First-principles data

Within r²SCAN+rVV10, CsMgUSe$_3$ (cesium magnesium uranium selenide) (P2$_1$/m) is found to have an atomic volume of 33.9 A^3/atom.

Na3Th2PuN6 (C2/m) was studied in r²SCAN shifted to the HSE06 gap, where its calculated optical absorption onset relative to E$_g$ equals 0.43 eV, its photon energy at which the direct absorption coefficient reaches 10 μm⁻¹ equals 2.30 eV, its coefficient of direct absorption for 589 nm light equals 5.4 per μm and its η$_{max}$ of an ideal 0.5 μm thick solar cell (direct transitions only) equals 18.0 %.

Holes in Ba$_2$Cu$_2$O$_5$ (barium copper oxide) (Pna2$_1$) was studied in r²SCAN + SOC (remark: The undoped crystal's own electrons and holes change the coefficient by 10 μV/K or more up to 10¹⁹ per cm³ at 900 K, and the second set's often at heavier doping and lower temperature too. Those values, of which some even have their sign reversed, hang on the gap, and on giving electrons and holes the same relaxation time. r2SCAN usually makes a gap too narrow; The holes are so heavy that they may hop rather than move in bands, which the calculation assumes), where its 900 K Seebeck coefficient when doped to 1e+19 carriers per cubic centimeter equals 636 uV/K, its 900 K Seebeck coefficient when doped to 1e+20 carriers per cubic centimeter equals 492 uV/K and its 900 K Seebeck coefficient when doped to 1e+21 carriers per cubic centimeter equals 295 uV/K.

LaAuSnTe$_3$ (lanthanum gold tin telluride) (Cmcm) was studied in r²SCAN+rVV10, where its energy above the convex hull equals 104 meV/atom, its crystal binding energy relative to isolated atoms equals 3.99 eV/atom, its density equals 7.55 g/cm^3 and its ΔH$_f$ (incl. SOC) equals -0.806 eV/atom.

Within r²SCAN+rVV10, Ti3Se2 (I4/mmm) is found to have a layer strain upon isolation from the bulk of 0.0 %, a layer-to-layer distance in the crystal of 8.24 Å and a shortest interlayer contact distance d$_{min}$ of 3.79 Å.

Interstitial O ($\mathrm{O_{i}}$) in lithium ditungstate (Li$_2$W$_2$O$_7$) (P$\bar{1}$) (in the growth limit that most favours this defect) was studied in r²SCAN with HSE06 band edges, where its defect formation energy at the valence band maximum (q = +2) equals -0.63 eV, its defect formation energy at the valence band maximum (q = +1) equals 0.57 eV, its defect formation energy at the valence band maximum (q = 0) equals 2.19 eV, its defect formation energy at the valence band maximum (q = -1) equals 5.43 eV and its defect formation energy at the valence band maximum (q = -2) equals 8.19 eV.

Within HSE, TaNbN$_2$ (tantalum niobium nitride) (Pmma) ((3+3) SL) is found to have an atomic volume of 10.5 A^3/atom.

Within RPA@r²SCAN, B2PN (Amm2) (remark: doubtful: the cell and its end members may not have kept one structure) is found to have an enthalpy of mixing ΔH$_{mix}$ from the Fmm2 end members BN and BP of 421.7 meV/atom.

SrCaNi3 (P3m1) was studied in HSE, where its electronic density of states near the Fermi level (within about 0.2 eV) equals 0.369 states/eV per atom.

Within r²SCAN, RbPu$_2$F$_7$ (rubidium plutonium fluoride) (Cmmm) is found to have a net spin moment of 1.00 μB per atom.

MnIBr$_2$ (Cm) was studied in HSE, where its calculated VBM–CBM gap equals 0.00 eV.

Nb$_2$MoRu intermetallic (P4/mmm) was studied in r²SCAN, where its size of the Mo NMR quadrupolar coupling C$_Q$ equals 3.34 MHz, its max. NQR freq. (Mo) equals 1.00 MHz, its principal EFG component V$_{zz}$ at the Ru site equals 7.37 ×10²¹ V/m², its EFG asymmetry parameter η at the Ru site equals 0.00, its size of the Ru NMR quadrupolar coupling C$_Q$ equals 82.0 MHz and its max. NQR freq. (Ru) equals 24.6 MHz.

Sr3CaO4 (Pm-3m) was studied in HSE, where its calculated VBM–CBM gap equals 4.86 eV.

Within r²SCAN+rVV10 shifted to the HSE06 gap, BaLaAlSe$_4$ (barium lanthanum aluminum selenide) (P2$_1$/m) is found to have a calculated optical absorption onset relative to E$_g$ of 1.03 eV, a photon energy at which the direct absorption coefficient reaches 10 μm⁻¹ of 3.58 eV, a coefficient of direct absorption for 589 nm light of 0.00 per μm and a η$_{max}$ of an ideal 0.5 μm thick solar cell (direct transitions only) of 4.1 %.

Within r²SCAN, Cu$_2$Cd Laves phase (P6$_3$/mmc) is found to have a ρλ along the worst axis of 11.1 ×10⁻¹⁶ Ω m².

Within r²SCAN+D3(BJ), HfZrSn$_2$Se$_8$ (hafnium zirconium tin selenide) (P$\bar{1}$) (remark: doubtful: the average over energy may be far from the value at the Fermi level itself, and can even change the other way) is found to have an electronic density of states near the Fermi level (within about 0.4 eV) of 0.236 states/eV per atom.

MoN2 (P-6m2) was studied in r²SCAN (remark: signs depend on the cell's orientation), where its piezoelectric strain constant d22 equals -2.5 pC/N.

TiIr$_2$Ga intermetallic (I4/mmm) was studied in GGA-PBEsol, where its wavenumber of the lowest-lying optical phonon at the Brillouin zone centre (negative if imaginary) equals 117.8 cm-1, its phonon resistivity ρ$_{ph}$ perpendicular to c at T = 300 K equals 49.02 μΩ cm, its e-ph resistivity at 300 K (I ∥ c) equals 5.708 μΩ cm, its dimensionless electron–phonon coupling λ$_{el}$-ph equals 0.280 and its 300 K electron mean free path equals 12.76 nm.

Within DFT-LDA, C$_4$H$_6$ (C2/m) (under biaxial strain of -0.75% in the (001) plane) (remark: doubtful) is found to have a direction-averaged hole mass m$_h$ (harmonic mean) of 1.087 m0.

The (10-14) surface of CaSn(BO3)2 (R-3) (ending in O over O and B, from the bulk band edges) was studied in HSE, where its surface electron affinity χ equals 2.40 eV.

a film of Ca$_2$PI(10$\bar{1}$4) [R$\bar{3}$m] on BaSiF$_6$(11$\bar{2}$0) [R$\bar{3}$m] was studied in r²SCAN+rVV10 with HSE06 band edges, where its valence band offset E$_v$(film) − E$_v$(substrate) equals 6.25 eV and its conduction band offset E$_c$(film) − E$_c$(substrate) equals -1.74 eV.

Hg$_2$Ge$_2$AsP$_3$ (C2) was studied in r²SCAN+rVV10, where its r2SCAN-BTE phonon thermal conductivity at 300 K, maximised over all directions equals 2.06 W m⁻¹ K⁻¹.

Within GGA-PBEsol, Ga$_2$Al$_3$N$_3$P$_2$ (R3m) (at p = 5 GPa) is found to have a wavenumber of the lowest-lying optical phonon at the Brillouin zone centre (negative if imaginary) of 57.86 cm-1.

Within r²SCAN, Ti$_3$NbSn$_2$ intermetallic (Cmmm) is found to have a net spin moment of 0.14 μB per atom.

The (001) surface of SrIn$_2$Bi intermetallic (Pmmn) (film 15.2 angstroms in thickness) was studied in r²SCAN+SOC, where its electronic density of states near the Fermi level (within about 0.2 eV) equals 0.409 states/eV per atom.

Fm-3m Al(100) on I-4 InPS4(100) was studied in r²SCAN+rVV10, where its minimum atom–atom distance between film and substrate equals 2.31 Å and its dipole-induced potential shift at the interface equals -1.02 eV.

Within r²SCAN + SOC, K$_2$Ce$_2$MnSe$_6$ (potassium cerium manganese selenide) (C2/m) is found to have a magnetocrystalline anisotropy energy per unit volume of 0.042 MJ/m³, an E$_{MAE}$ of 0.088 meV per magnetic atom and a spin magnetization of 0.17 T.

a SrAu$_2$SiSe$_4$(001) slab (I222) (terminated by 2 Se over SrAu$_2$Si, from the bulk band edges) was studied in HSE, where its surface electron affinity χ equals 4.27 eV.

Holes in NaP$_{15}$ (sodium phosphide) (P$\bar{1}$) was studied in HSE06 + SOC, where its 900 K Seebeck coefficient when doped to 1e+18 carriers per cubic centimeter equals 755 uV/K, its 900 K Seebeck coefficient when doped to 1e+19 carriers per cubic centimeter equals 557 uV/K, its 900 K Seebeck coefficient when doped to 1e+20 carriers per cubic centimeter equals 359 uV/K and its 900 K Seebeck coefficient when doped to 1e+21 carriers per cubic centimeter equals 163 uV/K.

Within r²SCAN+rVV10, the Pt$_3$Sn(111)/1L WSe$_2$ contact is found to have an unrelaxed W$_{sep}$ of 0.782 J/m2, a vertical distance between the monolayer and the surface of 2.77 Å, a WF of the contact of 5.25 eV and a vacuum level change (sheet-covered minus bare surface) of -0.787 eV.

Within r²SCAN, Ba$_4$Ta$_2$WO$_{12}$ (barium tantalum tungsten oxide) (R3m) is found to have an electron eff. mass (ab plane) of 1.1 m0 and an electron effective mass along c of 6.7 m0.

Within r²SCAN, Zn$_2$TiF$_8$ (zinc titanium fluoride) (C2/m) (at 300 kelvin) is found to have a size of cubic forces relative to harmonic forces in per cent for classical thermal motion of 20, a percentage contribution of four-phonon processes to the scattering of heat-carrying phonons of 17 and a percentage contribution of tunneling to thermal conductivity of 18.